Computed values

Q: What does r²SCAN+rVV10 give for In2Eu5Sb6 [#55]?
A: The Bader volume averaged over Eu sites is 22.0 Å³, the Bader volume averaged over In sites is 25.5 Å³ and the Bader volume averaged over Sb sites is 41.5 Å³.

Task: estimate the r²SCAN+rVV10 result for C6H14I4N2O2Zn [#2].
Answer: Bader volume averaged over N sites 12.6 Å³, Bader volume averaged over H sites 3.8 Å³, Bader volume averaged over Zn sites 15.3 Å³, Bader volume averaged over C sites 10.9 Å³, Bader volume averaged over O sites 20.0 Å³ and Bader volume averaged over I sites 50.8 Å³

Q: What does r²SCAN+rVV10 give for CuSbS2 [#62]?
A: The Bader volume averaged over Cu sites is 13.3 Å³, the Bader volume averaged over Sb sites is 23.0 Å³ and the Bader volume averaged over S sites is 26.3 Å³.

Q: What does r²SCAN+U+rVV10 give for SnMnK2I6 [#148]?
A: The Bader volume averaged over K sites is 24.0 Å³, the Bader volume averaged over Mn sites is 13.8 Å³, the Bader volume averaged over Sn sites is 24.9 Å³ and the Bader volume averaged over I sites is 52.0 Å³.